Task: estimate the RPBE against the same mixture result for Ho3Ni6Ge2 in Im-3m (compare: mixture).
Answer: RPBE formation energy with respect to the mixture of competing phases 18 meV per atom

Task: estimate the r2SCAN meta-GGA result for Y2ZnSe in #166.
Answer: ε_1 at 633 nm -0.79 and imaginary part of the dielectric constant at a wavelength of 633 nm 12

Q: What does r2SCAN meta-GGA give for Ag2Sc2GeO6 in #12?
A: The Ge-site V_zz is -7.52 ×10²¹ V/m², the η of the EFG at Ge is 0.37, the abs(C_Q) for Ge is 35.6 MHz and the highest zero-field quadrupole resonance frequency of the Ge nuclei is 5.87 MHz.

Q: What does r2SCAN meta-GGA give for D03 Cu3Al?
A: The density of electronic states g(E) within roughly 0.4 eV on either side of the Fermi level is 0.262 states/eV per atom.

Task: estimate the r2SCAN meta-GGA result for AgZr2S4 in Fd-3m.
Answer: bare conduction-electron plasma energy E_p 2.70 eV, lowest bulk plasmon energy 8.39 eV, α_s (opaque sample) 71 %, VLT (10 nm film) 57 % and interband ε_2 averaged over 800–2500 nm 2.4

Task: estimate the r2SCAN meta-GGA result for Y6RhO12 in R-3 (at 600 K).
Answer: phonon frequency below which 50% of the heat is carried for a grain size of 100 nm 71 cm⁻¹ and phonon frequency below which 90% of the heat is carried for a grain size of 100 nm 267 cm⁻¹

Task: estimate the r²SCAN+rVV10 result for PdH2S4O14 (101) in #14 (top layer O (out of SO3), then H, SO (out of SO3), half a plane of O, half a plane of O, O, half a plane of O, 2 O (out of SO3), S, H, Pd, S, SO2 (out of SO3) and 2 O).
Answer: position of filled surface states above the valence band edge 0.12 eV, depth of empty surface states below the conduction band minimum 0.28 eV and scalar surface stress ½ Tr f (positive if tensile) 0.1 N/m

Q: What does r2SCAN meta-GGA give for SrLaGe4 in #119?
A: The elastic stiffness C11 is 94.5 GPa, the elastic stiffness C12 is 34.7 GPa, the elastic stiffness C13 is 42.6 GPa, the elastic stiffness C33 is 108 GPa, the elastic stiffness C44 is 30.5 GPa and the elastic stiffness C66 is 22.9 GPa.

Q: What does r2SCAN meta-GGA give for AcRh2Sn in R-3m?
A: The Ac 6d PDOS at E_F (states/eV/Ac atom) is 0.40, the Ac 5f PDOS at E_F (states/eV/Ac atom) is 0.087, the Rh 4d PDOS at E_F (states/eV/Rh atom) is 0.36, the Sn 5s PDOS at E_F (states/eV/Sn atom) is 0.020 and the Sn 5p PDOS at E_F (states/eV/Sn atom) is 0.40.

Q: What does r2SCAN meta-GGA give for Cu2BS3 in #36?
A: The abs(C_Q) for B is 0.606 MHz and the highest zero-field quadrupole resonance frequency of the B nuclei is 0.320 MHz.

Q: What does HSE06 + spin-orbit coupling give for ScCuGe in #189?
A: The σ/τ (undoped, 300 K) is 69 ×10¹⁸ per Ω m s, the σ/τ (undoped, 600 K) is 69 ×10¹⁸ per Ω m s and the σ/τ (undoped, 900 K) is 71 ×10¹⁸ per Ω m s.

Q: What does r²SCAN+rVV10 shifted to the HSE06 gap give for InZrI6 in #5?
A: The long-wavelength refractive index is 2.97, the high-frequency dielectric constant is 8.83, the index of refraction at 589 nm is 2.54, the static electronic birefringence is 0.563, the birefringence (λ = 589 nm) is 0.194 and the photon energy at which the direct absorption coefficient reaches 1 μm⁻¹ is 0.62 eV.

Task: estimate the r2SCAN meta-GGA result for MoNi2Pt in Pnma.
Answer: average Bader volume of Mo 12.5 Å^3, average Bader volume of Ni 10.7 Å^3 and average Bader volume of Pt 17.4 Å^3

Task: estimate the r2SCAN meta-GGA result for TiTcPdAl in F-43m.
Answer: crystallographic density D_x 8.033 g/cm³, mean nearest-neighbor separation 2.656 Å, unit-cell parameter a 6.134 Å and average of the 8 shortest interatomic distances from the Pd site 2.656 Å

Q: What does r2SCAN meta-GGA give for W4Si (121) in #87?
A: The E_surf is 2.87 J/m2.

Q: What does r2SCAN meta-GGA give for Hf2Ni3AuAl2 in P3m1?
A: The distance between the nearest nickel and aluminum atoms is 2.43 Å, the distance between the nearest hafnium and nickel atoms is 2.58 Å and the distance between the nearest gold and aluminum atoms is 2.59 Å.

Q: What does r²SCAN+rVV10 give for La4SbTeSe2 in #74?
A: The absorption cross section per particle volume (C_abs/V) for a small sphere immersed in water, 400 to 700 nm is 14 μm²/μm³ and the absorption cross section per particle volume (C_abs/V) for a small sphere immersed in water, 700 to 1350 nm is 21 μm²/μm³.

Q: What does r²SCAN+U give for Li3CrV4O8 in #12?
A: The modulus of rigidity is 95 GPa and the elastic modulus (E) is 237 GPa.

Q: What does r2SCAN meta-GGA give for LaRu2Ga2C in #123?
A: The N(E_F) is 0.63 per eV per atom.

Task: estimate the r2SCAN meta-GGA result for calciotantite (CaTa4O11).
Answer: Ca root mean square displacement (1D RMSD) at 298 K 0.089 Å, Ta root mean square displacement (1D RMSD) at 298 K 0.061 Å and O root mean square displacement (1D RMSD) at 298 K 0.081 Å

Task: estimate the r2SCAN meta-GGA result for CaPbTi2O6 in #99.
Answer: formation energy from the elements -2.97 eV/atom

Task: estimate the r²SCAN+U result for Ni(SeO3)2 in #14.
Answer: high-frequency dielectric constant 6.22, ionic dielectric constant 3.94, refractive index 2.49, birefringence Δn 0.344, sub-bandgap reflectance 0.183 and optical polarizability 17.8 Å³ per formula unit

Q: What does HSE06 hybrid DFT give for Cu2SnS2Se in Cmc21?
A: The calculated band-gap energy is 0.65 eV.

Q: What does DFT (PBEsol) give for ThS in Fm-3m?
A: The formation energy from the elements is -1.95 eV/atom.
When ThS (Fm-3m) is measured, the formation enthalpy is -94.5 kcal/mol (single crystal, 298 K).